{"compound": "CaCo₂SiSn", "space_group": "I4mm", "method": "hybrid DFT (HSE06)", "conventional cell volume [Å³]": 170.0, "number of formula units Z": 2}
{"compound": "NiPd₃Cu₂Sn₂", "space_group": "Pmmm", "method": "hybrid DFT (HSE06)", "conventional cell volume [Å³]": 238.3, "number of atoms in the cell": 16}
{"compound": "BaCuAgGeS₃Se", "space_group": "P1", "method": "PET-OMat-S (machine-learned potential)", "conventional cell volume (8 atoms) [Å³]": 198.0, "volume per atom [Å³]": 24.75}
{"compound": "SiAs₄Se₈", "space_group": "P1", "method": "r²SCAN+rVV10", "conventional cell volume (Z = 1) [Å³]": 340.6}
{"compound": "NaNbO₃", "space_group": "R3c", "method": "r²SCANh", "conventional cell volume (hexagonal axes) [Å³]": 356.7, "number of formula units Z": 6}
{"compound": "AcGaN2", "space_group": "P4/nmm", "method": "DFT (r2SCAN)", "conventional cell volume (Z = 2) [Å³]": 118.2}
{"compound": "PuGa₂", "space_group": "P6/mmm", "method": "DFT (PBEsol)", "conventional cell volume (Z = 1) [Å³]": 57.45, "volume per atom [Å³]": 19.15}
{"compound": "AuSb3O6", "space_group": "P2/m", "method": "WC", "conventional cell volume [Å³]": 148.3, "number of atoms in the cell": 10}
{"compound": "Pd₅Au", "space_group": "C2/m", "method": "DFT (r2SCAN)", "conventional cell volume [Å³]": 184.6, "number of formula units Z": 2}
{"compound": "Na₃Ce₅Cl₁₈", "space_group": "P6̄", "method": "r²SCAN+U", "conventional cell volume [Å³]": 647.1, "number of atoms in the cell": 26}
{"compound": "epsilon-FeSi-type NiSi", "method": "DFT (PBEsol)", "conventional cell volume (Z = 4) [Å³]": 89.71}
{"compound": "Mg₃Zn₂S₅", "space_group": "C2/m", "method": "DFT (PBEsol)", "conventional cell volume [Å³]": 335.4, "number of formula units Z": 2}